DFT results

DFT (r2SCAN) gives inverse spinel CuCo2O4 (Imma, No. 74) a unit cell volume (Z = 4) of 268.5 Å³ and a volume per atom of 9.590 Å³.

DFT (r2SCAN) gives Ca2 Cd1 Pb2 Sr1 (P-3m1, No. 164) a conventional cell volume (Z = 1) of 183.1 Å³.

PET-OMat-S (machine-learned potential) predicts that In1 N4 Sc2 Y1 (Pmm2, No. 25) has a conventional cell volume of 101.8 Å³ and a number of formula units Z of 1.

DFT (PBE) gives Ca1 F6 Sn1 (R-3, No. 148) a unit cell volume (hexagonal axes, Z = 3) of 461.8 Å³.

PBE+U predicts that Co3InGaO6 (Cm) has a volume of the unit cell of 268.2 Å³, a number of formula units Z of 2 and a volume per atom of 12.19 Å³.

DFT (r2SCAN) predicts that N6 Sn1 Sr7 (Pbcn, No. 60) has a unit cell volume of 1101 Å³ and a number of atoms in the cell of 56.

DFT (PBEsol) predicts that Pd1 Sb2 Y1 (P4/nmm, No. 129) has a conventional cell volume (Z = 2) of 180.8 Å³.

r2SCAN+D4 gives SeCl2 (P41212) a cell volume of 359.4 Å³, a number of atoms in the cell of 12 and a volume per atom of 29.95 Å³.

DFT (PBEsol) predicts that B2 TiRu (Pm-3m) has a volume of the unit cell of 28.22 Å³, a number of formula units Z of 1 and a volume per atom of 14.11 Å³.

r2SCAN+rVV10 predicts that Br2 Cr1 I4 Li3 (C2, No. 5) has a unit cell volume (20 atoms) of 563.2 Å³.

DFT (r2SCAN) gives Hg1 Pb6 Te7 (I4/mmm, No. 139) a volume of the unit cell of 953.4 Å³ and a number of formula units Z of 2.

DFT (r2SCAN) gives Ga3 Mn1 Sc3 (C2/m, No. 12) a cell volume of 535.1 Å³ and a number of atoms in the cell of 28.

PET-OMat-S (machine-learned potential) gives C2 Hf1 Zr1 (P4/mmm, No. 123) a unit cell volume of 51.17 Å³ and a number of formula units Z of 1.

DFT (r2SCAN) gives Ag2 Pd5 Si3 (P-1, No. 2) a conventional cell volume (Z = 8) of 1190 Å³.

DFT (r2SCAN) gives Hf1 Ir6 Nb1 (P4/mmm, No. 123) a conventional cell volume of 120.5 Å³ and a number of formula units Z of 1.

DFT (r2SCAN) predicts that rock-salt InP (Fm-3m, No. 225) has a cell volume of 166.1 Å³, a number of atoms in the cell of 8 and a volume per atom of 20.76 Å³.

DFT (PBE) gives Pt2Ge (Pnma) a unit-cell volume (Z = 4) of 191.8 Å³.

hybrid DFT (HSE06) gives Na2 O3 Ti1 (Imm2, No. 44) a unit cell volume of 143.3 Å³, a number of atoms in the cell of 12 and a volume per atom of 11.94 Å³.

PET-OMat-S (machine-learned potential) gives CdZn4Te5 (Cm) a cell volume V (20 atoms) of 617.4 Å³.

DFT (r2SCAN) predicts that K1 Sr4 (R-3m, No. 166) has a volume of the unit cell (hexagonal axes, 15 atoms) of 885.2 Å³.

MACE-MPA-0 (machine-learned potential) predicts that ordered Zn0.5Cd0.5Al2O4 (F-43m, No. 216) has a cell volume (56 atoms) of 575.2 Å³.

DFT (r2SCAN) predicts that In4 Ni1 Pr1 (Cmcm, No. 63) has a volume of the unit cell of 542.4 Å³ and a number of atoms in the cell of 24.

DFT (r2SCAN) predicts that Pt1 Rh1 Si4 Y2 (Amm2, No. 38) has a unit cell volume of 285.9 Å³ and a number of formula units Z of 2.

SevenNet-l3i5 (machine-learned potential) predicts that rhombohedral KNbO3 (R3m) has a unit cell volume (hexagonal axes) of 205.3 Å³, a number of formula units Z of 3 and a volume per atom of 13.68 Å³.

DFT (r2SCAN) predicts that Mg5In2 (Ibam) has a unit cell volume (28 atoms) of 640.4 Å³ and a volume per atom of 22.87 Å³.

DFT (r2SCAN) predicts that Mg2ZnTe3 (Cmc21) has a volume of the unit cell (24 atoms) of 769.0 Å³.

DFT (r2SCAN) gives Nb5Ge3C (P63/mcm) a conventional cell volume (Z = 2) of 275.8 Å³.

DFT (r2SCAN) predicts that Cd2 Mg1 O4 Zn1 (R3m, No. 160) has a unit cell volume (hexagonal axes) of 334.5 Å³ and a number of formula units Z of 3.

DFT (r2SCAN) predicts that Cs2 F2 I4 Mn1 (I4/mmm, No. 139) has a volume of the conventional unit cell of 703.2 Å³, a number of formula units Z of 2 and a volume per atom of 39.07 Å³.

DFT (PBEsol) gives Ga1 Hf2 Li1 (Fm-3m, No. 225) a unit cell volume (Z = 4) of 277.7 Å³ and a volume per atom of 17.36 Å³.

r2SCAN+rVV10 predicts that Mo1 Se8 V3 (Pm, No. 6) has a unit-cell volume (12 atoms) of 244.9 Å³.

r2SCAN+rVV10 predicts that C1 Ga1 Hf1 Zr1 (P3m1, No. 156) has a unit-cell volume of 263.5 Å³ and a number of formula units Z of 4.